Simulation summary

When conduction-band electrons in CsLiN2H4S2O6 (No. 2) is calculated with r2SCAN + SOC, the Seebeck coefficient at 600 K (doping 1e+18 per cm³) is -502 μV/K, the Seebeck coefficient at 600 K (doping 1e+19 per cm³) is -306 μV/K and the Seebeck coefficient at 600 K (doping 1e+20 per cm³) is -131 μV/K.
When HfZrNiSi2 (No. 12) is calculated with DFT-r2SCAN, the elastic constant (C44) is 117 GPa, the elastic constant (C55) is 97.8 GPa, the elastic constant (C66) is 108 GPa, the elastic constant (C15) is -15.6 GPa, the elastic constant (C25) is 14.2 GPa and the elastic constant (C35) is 9.1 GPa.
We ran r2SCAN+U shifted to the HSE06 gap on SrV10O15 (No. 64) and found that its refractive index at 589 nm (along a) is 2.95, its refractive index at 589 nm (along b) is 2.97 and its refractive index at 589 nm (along c) is 3.42.
We ran a photovoltaic cell's simulation (drift-diffusion, with HSE06's gap and AMSET on r2SCAN's bands) on CuMg2InSe4 (No. 121) (light: 638, lifetime: 1, gap: HSE06, bands: semilocal) and found that its cell efficiency under the laser at 638 nm is 51.7 %, its open-circuit voltage under the laser at 638 nm is 1.35 V, its short-circuit current per watt under the laser at 638 nm is 501 mA/W and its fill factor under the laser at 638 nm is 76 %.
We ran vdW-DF3-opt2 on CaGeS2 (Fd-3m) and found that its hole mass (harmonic mean over directions) is 1.165 m_e, its shear modulus (Hill average) is 41.37 GPa, its Young's modulus (Hill average) is 102.2 GPa, its elastic constant C11 is 156.9 GPa and its elastic constant C12 is 17.86 GPa.
When RbCuHfSeS2 (No. 63) (elements: metals) is calculated with DFT-r2SCAN, the energy of the cheapest swap of two unlike atoms is 2.28 eV.
When SrCrF6 (No. 148) is calculated with r2SCAN+U, the elastic constant (C15) is 11.8 GPa.
We ran DFT-r2SCAN on Hf3Zr3In2 (No. 47) and found that its states at the Fermi level per eV per atom of its element (Hf 5d) is 0.78, its states at the Fermi level per eV per atom of its element (Zr 4d) is 0.82, its states at the Fermi level per eV per atom of its element (In 5s) is 0.015 and its states at the Fermi level per eV per atom of its element (In 5p) is 0.20.
When MgCd2STe2 (No. 156) is calculated with DFT-PBEsol, the lowest optical phonon at the zone centre (negative if imaginary) is 26.40 cm⁻¹.
When Ba3Ir3Al2 (P-62m) is calculated with DFT-r2SCAN, the field gradient Vzz at Al is 4.63 10²¹ V/m², the asymmetry η of the gradient at Al is 0.00 and the quadrupole coupling of ²⁷Al is 16.41 MHz.
We ran DFT-r2SCAN on zirconium trisulphide (ZrS3) (No. 11) and found that its Frohlich coupling (hole) is 0.68 and its Frohlich coupling (electron) is 0.71.
We ran r2SCAN+rVV10 on Ba(OH)I·4H2O (No. 2) and found that its mean phonon frequency (Ba) is 92 cm-1, its mean phonon frequency (O) is 365 cm-1, its mean phonon frequency (H) is 1637 cm-1 and its mean phonon frequency (I) is 56 cm-1.
We ran DFT-r2SCAN on Hf3Pt12Au (P4/mmm) and found that its absorption of a small sphere in water (400 to 700 nm) is 10 μm²/μm³ and its absorption of a small sphere in water (700 to 1350 nm) is 3.6 μm²/μm³.
We ran DFT-HSE06 on LiTl2SbO6 (R3) and found that its theoretical band gap is 1.98 eV.
When Ra2LaRuO6 (No. 225) is calculated with DFT-r2SCAN (remark: not the ground state; without LO-TO splitting), the top optical phonon is 737 cm-1.
We ran DFT-r2SCAN on a neutral scandium vacancy defect in Sc3IrO6 (No. 148) (supercell of 40 atoms) and found that its theoretical gap between filled and empty levels is 0.158 eV.